[r²SCAN+DMFT at 600 K with a fixed double counting, paramagnetic, with an assumed rate for phonons] TmMn6Ge6 (P6/mmm): DMFT-calculated specific electrical resistance at 600 K = 173 μΩ·cm, S(600 K) from paramagnetic DMFT = -3 μV/K